First-principles data

Calculations on CaB2GeO6 (R-3, rhombohedral) with r2SCAN meta-GGA yield a lowest optical phonon at the zone centre (negative if imaginary) of 186.6 cm⁻¹.
Calculations on Ca2DyTaO6 (P21/c, monoclinic) with r2SCANh yield a static dielectric constant of 31.8. When Ca(Dy0.5Ta0.5)O3 (alloy, perovskite, P21/c) is measured, the static permittivity is 30 (ceramic, microwave frequency).
Calculations on HfZrMoNi (P4mm, tetragonal) with PBEsol+DMFT yield a theoretical band gap of 0.00 eV.
Calculations on silicon-site indium (In_Si) in Fe2GaSi (P4/mmm, tetragonal) (1 in every 8 substituted) with r2SCAN+rVV10 (remark: doubtful: the cells may be in different spin or electronic states, so their differences needn't come from the stated change) yield a density of states within about 0.4 eV of the Fermi level of 0.576 states/eV per atom, a spin polarisation near the Fermi level of -31.30 %, a net spin moment of the cell of 4.027 μB and a largest spin moment on one atom of 1.418 μB.
With r2SCAN meta-GGA, we obtain for alpha-Rb2Al2O(BO3)2 an elastic constant (C44) of 27.5 GPa, an elastic constant (C55) of 15.7 GPa, an elastic constant (C66) of 19.3 GPa, an elastic constant (C15) of 13.5 GPa, an elastic constant (C25) of -2.1 GPa and an elastic constant (C35) of 8.8 GPa.
With r2SCAN + spin-orbit coupling, we obtain for hole carriers in Cs2PdH4 (P42/mnm, tetragonal) (remark: The holes are so heavy that they may hop rather than move in bands, which the calculation assumes) a Seebeck coefficient at 900 K (doping 1e+18 per cm³) of 833 μV/K, a Seebeck coefficient at 900 K (doping 1e+19 per cm³) of 634 μV/K, a Seebeck coefficient at 900 K (doping 1e+20 per cm³) of 435 μV/K and a Seebeck coefficient at 900 K (doping 1e+21 per cm³) of 232 μV/K.
With r2SCAN meta-GGA, we obtain for RbCdClBr2 (P21/m, monoclinic) a lowest optical phonon at the zone centre (negative if imaginary) of 38.71 cm⁻¹, a mean electronic relative permittivity of 3.037 and a long-wavelength refractive index (mean over directions) of 1.743.
Calculations on I-42d CdSiAs2(110) on Pnma LaScO3(100) with r2SCAN+rVV10 with HSE06 band edges yield a valence offset (film less substrate) of 3.05 eV and a conduction offset (film less substrate) of -1.34 eV.
Calculations on Li6CdIn (Amm2, orthorhombic) with r2SCAN meta-GGA yield a volume of 18.3 Å³ per atom.
With r2SCAN shifted to the HSE06 gap, we obtain for Sr2MgNpS5 (Cmc21) a refractive index at long wavelengths of 2.28, an electronic permittivity of 5.18, a refractive index at 589 nm of 2.40, a birefringence at long wavelengths of 0.098, a birefringence at 589 nm of 0.121 and an onset of direct absorption at 1 per μm of 2.64 eV.
With r2SCAN meta-GGA, we obtain for the Se 3d core level of orthorhombic PdSe2 (Pbca) (reference: 2H-NbSe2, in space group 194) a binding energy from the Fermi level of 54.86 eV, a binding energy shift of 1.76 eV, an initial state part of the shift of 1.79 eV and a screening part of the shift of -0.04 eV.
With DFT-LDA, we obtain for Sc5ZrSb6 (C2/m, monoclinic) a density of states within about 0.4 eV of the Fermi level of 0.321 states/eV per atom.